* pyrochlore Cd₂Sb₂O₇: optPBE-vdW cell volume V (Z = 8) 1147 Å³
* BaMg3O4 in Pm-3m: MACE-MPA-0 (machine-learned potential) cell volume V (Z = 1) 114.6 Å³
* KHgTlCl6 in P312: PET-OMAD-S (machine-learned potential) cell volume V (Z = 1) 272.2 Å³, volume per atom 30.25 Å³
* Au2In2BiSb in P-4m2: DFT-r2SCAN cell volume V 154.5 Å³, number of atoms in the cell 6
* tetragonal Rh₃Zn₂In in P4/mmm, #123: DFT-PBEsol cell volume V (6 atoms) 84.86 Å³
* rhombohedral Mg₂CdMoO₆ in R3, #146: DFT-r2SCAN cell volume V (hexagonal axes, Z = 3) 333.9 Å³
* cubic PtCu₃ in Pm-3m, #221: PET-OMAD-S (machine-learned potential) cell volume V (Z = 1) 49.28 Å³, volume per atom 12.32 Å³
* monoclinic Pt₄Si₃Ge in Pm, #6: DFT-r2SCAN cell volume V 123.5 Å³, number of formula units Z 1